First-principles data

[DFT-HSE06] TlSn2VBr8 (space group P-1): largest sphere-integrated V moment magnitude = 1.83 μB
[DFT-r2SCAN] ZnAl2S4 (space group Cmc21): volumetric mass density = 2.53 g cm⁻³, energy above the convex hull of competing phases = 92 meV atom⁻¹, atomisation energy per atom = 4.04 eV/atom; vs experiment: ZnAl2S4 (wurtzite, P63mc): density = 2.65 g/cm³ (experimental density)
[DFT-r2SCAN] ordered Mg0.8Zn0.2S (space group I4/m): ionisation energy of a hydrogen-like donor = 10.1 meV, hydrogenic donor radius = 24.9 Å, static dielectric constant for point-charge screening = 28.5
[DFT-HSE06] BaZn3Sn4O12 (space group Im-3), V_Sn defect (remark: further charges may be stable): (4-/0) level relative to the valence band maximum = 1.83 eV, (4-/0) level's depth below the conduction band minimum = 1.12 eV